Simulation summary

InAl3O6 (R3) was studied in MACE-MPA-0 (machine-learned potential), where its unit cell volume (hexagonal axes) equals 291.0 Å³ and its number of atoms in the cell equals 30.
Within PBEsol+U, CuAlAsCl (R3m) is found to have a volume of the conventional unit cell (hexagonal axes, 12 atoms) of 255.5 Å³.
CaZrMn4Si4 (C2/m) was studied in PET-OMat-S (machine-learned potential), where its volume of the unit cell (20 atoms) equals 303.0 Å³ and its volume per atom equals 15.15 Å³.
BaAl2HfO6 (R32) was studied in r²SCAN, where its conventional cell volume (hexagonal axes) equals 324.4 Å³ and its number of formula units Z equals 3.
Within r²SCAN, Lu2Hf4Ga3C3 (Cmcm) is found to have a cell volume of 809.3 Å³ and a number of atoms in the cell of 48.
Al4Ge3O12 (C2/c) was studied in r²SCAN, where its conventional cell volume equals 756.2 Å³ and its number of atoms in the cell equals 76.
Pb7SSe4Te2 (R-3m) was studied in PET-OMat-S (machine-learned potential), where its unit-cell volume (hexagonal axes) equals 1305 Å³ and its number of formula units Z equals 3.
Li2AgAuS2 (C2/c) was studied in GGA-PBEsol, where its cell volume equals 439.9 Å³ and its number of atoms in the cell equals 24.
TiMn3Ir2Al2 (P-4m2) was studied in r²SCAN, where its unit cell volume (Z = 1) equals 113.0 Å³.
Within r2SCAN+rVV10, Y3InS (Pnma) is found to have a cell volume V of 519.0 Å³ and a number of atoms in the cell of 20.
Within rev-vdW-DF2, Hg2SO4 (mercurous sulfate) (P2/c) is found to have a unit cell volume of 238.7 Å³ and a number of formula units Z of 2.
Na (Im-3m) was studied in GGA-PBEsol, where its unit cell volume (2 atoms) equals 72.63 Å³.
Sn2F3I (Cmcm) was studied in r²SCAN, where its cell volume V (Z = 4) equals 553.3 Å³.
Within GGA-PBEsol, BaAgCl6 (R-3m) is found to have a unit cell volume (hexagonal axes, Z = 3) of 600.6 Å³.
Within PET-OMat-S (machine-learned potential), ZrSe (P63/mmc) is found to have a unit cell volume (Z = 2) of 79.89 Å³.
Within GGA-PBE, RuIrGeSi (P4mm) is found to have a unit cell volume of 55.33 Å³ and a number of formula units Z of 1.
Within PBE+U, PbFe12O19 (lead hexaferrite) (P63/mmc) is found to have a cell volume (Z = 2) of 718.1 Å³.
TlRhCl6 (C2) was studied in r2SCAN+rVV10, where its unit cell volume (16 atoms) equals 399.5 Å³.
SiGeO4 (Cmmm) was studied in rigid-ion Morse (force field), where its volume of the conventional unit cell equals 106.4 Å³ and its number of formula units Z equals 2.
Within r²SCAN, SbAlF6 (R-3) is found to have a cell volume V (hexagonal axes) of 324.8 Å³ and a number of formula units Z of 3.
ScMg2Ga (P4/mmm) was studied in r²SCAN, where its unit cell volume (Z = 1) equals 79.56 Å³.
Within PET-OMat-S (machine-learned potential), Li3Al2GaO6 (C2/m) is found to have a cell volume (24 atoms) of 205.7 Å³ and a volume per atom of 8.570 Å³.
Within GGA-PBEsol, ZrPt7Si2 (I4/mmm) is found to have a unit-cell volume (20 atoms) of 310.9 Å³.
Fe4Rh4Pd5 (I4/m) was studied in r²SCAN, where its unit cell volume (Z = 2) equals 364.0 Å³.
PtZnSe2 (C2/m) was studied in GGA-PBE, where its volume of the conventional unit cell (8 atoms) equals 173.1 Å³.
CdZn3S2Te2 (Cmm2) was studied in PET-OMAD-S (machine-learned potential), where its conventional cell volume (16 atoms) equals 396.0 Å³ and its volume per atom equals 24.75 Å³.
TiTaPtAl3 (Amm2) was studied in MACE-MPA-0 (machine-learned potential), where its unit-cell volume (Z = 2) equals 188.5 Å³.
SiB6 (silicon hexaboride) (R-3m) was studied in r²SCAN, where its unit cell volume (hexagonal axes) equals 392.7 Å³, its number of atoms in the cell equals 42 and its volume per atom equals 9.350 Å³.
Within SevenNet-0 (machine-learned potential), Ni6GeSi (P4/mmm) is found to have a cell volume V of 88.07 Å³ and a number of formula units Z of 1.
V2O5·3H2O (C2) was studied in r2SCAN+rVV10, where its volume of the unit cell (64 atoms) equals 713.6 Å³ and its volume per atom equals 11.15 Å³.
Within GGA-PBEsol, Zr4C2SbS (P-6m2) is found to have a volume of the conventional unit cell of 130.0 Å³, a number of atoms in the cell of 8 and a volume per atom of 16.25 Å³.
SrLa7Cr4Ru4O24 (P1) was studied in r²SCAN, where its volume of the unit cell (40 atoms) equals 484.0 Å³.